First-principles data

Si(001) channel with an epitaxial SrTiO3 dielectric, with 0 added O atoms
functional: r²SCAN with HSE06 band edges
remark: this method failed its lab check
valence-edge offset (barrier for holes from Si into SrTiO3): 2.10 eV
barrier from the valence band of Si to the conduction band of SrTiO3: 1.24 eV

tetragonal ordered Sr0.5Ca0.5GaN (P4mm)
functional: r²SCAN
ρ × λ (worst axis): 71.4 ×10⁻¹⁶ Ω m²

orthorhombic AlTlSiO4 (Pnma)
functional: r²SCAN
mean Tl Bader volume: 30.6 Å3
mean Al Bader volume: 3.5 Å3
mean Si Bader volume: 2.7 Å3
mean O Bader volume: 17.1 Å3

monoclinic ordered Zr0.5Ti0.5Sb (P21)
functional: r²SCAN
bulk modulus: 109 GPa

monoclinic Al2Fe3Ge (C2/m)
functional: r²SCAN+rVV10
total magnetic moment per atom: 0.00 μB/atom

monoclinic ordered AuIn0.5Ga0.5O3 (C2/c)
functional: r²SCAN
elastic shear modulus: 60.3 GPa
Young's modulus E: 161 GPa
Poisson's ratio (μ): 0.33
theoretical density: 9.40 g cm⁻³
modulus of hydrostatic compression: 144 GPa
universal anisotropic index: 3.6

tetragonal AlMoHf2 (P4/mmm)
functional: r²SCAN
ρ × λ (worst axis): 21.8 ×10⁻¹⁶ Ω m²

RbMgScTe3 (P21/m)
functional: r²SCAN+rVV10
hull distance: 20 meV per atom
cohesive energy: 3.70 eV per atom
theoretical density: 4.32 g cm⁻³
SOC-corrected formation energy: -1.298 eV per atom

rhombohedral PtRh2CoLa6 (R3)
functional: r²SCAN
EFG V_zz (Co): -1.58 ×10²¹ V/m²
(V_xx − V_yy)/V_zz at the Co site: 0.00
magnitude of C_Q(Co): 16.0 MHz
highest pure quadrupole resonance frequency of cobalt: 3.44 MHz

FeCo2Ga (Fm-3m), at 6 GPa
functional: GGA-PBEsol
elastic stiffness coefficient c12: 206.0 GPa
elastic stiffness coefficient c44: 161.7 GPa
largest local spin magnetic moment μ_spin: 2.695 Bohr magnetons
Poisson's ratio (Voigt–Reuss–Hill average): 0.310
polycrystalline P-wave velocity: 6.431 km/s
polycrystalline transverse sound velocity: 3.372 km/s

cubic IrMnBa2O6 (Fm-3m)
functional: r²SCAN+U
highest pure quadrupole resonance frequency of oxygen: 1.65 MHz

monoclinic Pu2PaTl3S6 (C2/m)
functional: r²SCAN+rVV10
density of states at the Fermi level with spin-orbit coupling: 0.51 per eV per atom